r2SCAN+rVV10 gives CsMgRhCl6 (P312) a closest Rh–Cl contact distance of 2.35 Å, a closest Mg–Cl contact distance of 2.49 Å and a closest Cs–Cl contact distance of 3.41 Å.
r²SCAN gives trigonal BiHoLi3Sb (P3m1, no. 156) a V/N of 21.7 A^3/atom.
r²SCAN predicts that trirutile LiNbO6W has an ab-plane effective electron mass of 1.5 m0 and an electron mass parallel to the c-axis of 5.1 m0.
HSE06 gives hexagonal MoS2 (P63/mmc, no. 194) a calculated band gap with SOC of 1.45 eV.
HSE06 predicts that C2H3CuN4 (P21/c) has a calculated electronic band gap of 4.03 eV.
r2SCAN with HSE06 band edges gives a substitutional K impurity at the Ba site in orthorhombic BaO4Y2 (Pnma, no. 62) a zero-phonon line (ZPL) for electron capture at q = 0 of 4.09 eV, a reorganization energy for electron capture by the q = 0 defect of 1.20 eV, a mean phonon energy of the q → q − 1 electron-capture transition with q = 0 of 48 meV, a lower-bound Huang-Rhys factor for capture of an electron by the defect with charge 0 of 25.2, a classical electron capture barrier for charge state 0 of 1.75 eV and a photoluminescence peak energy for radiative recombination of a conduction-band electron with the defect in charge state 0 of 2.89 eV.
HSE06 predicts that orthorhombic AlAsB3Sb3 (Pmm2, no. 25) has a calculated electronic band gap of 1.13 eV.
r2SCAN+rVV10 with HSE06 band edges gives O on Bi's site in Sr4BiI5 (C2/m) a zero-phonon line (ZPL) for electron capture at q = +1 of 1.21 eV and a reorganization energy for electron capture by the q = +1 defect of 0.94 eV.
optB88-vdW predicts that monoclinic Se7Y2Zr2 (C2/m, no. 12) has a hole effective mass (harmonic mean over directions) of 0.540 m0.
r²SCAN gives cubic Ge7Ni16Ti6 (Fm-3m, no. 225) a 4p orbital population per Ge atom (occupied states) of 3.3 and a mean energy of the filled germanium 4p states measured from the Fermi level of -4.55 eV.
r2SCAN+rVV10 predicts that monoclinic C3H13CaO11P (P21, no. 4) has a bulk modulus of 33 GPa.
r²SCAN gives La2Ni4CuSn3 (P-4m2) a resistivity × MFP, worst axis of 24.9 ×10⁻¹⁶ Ω m².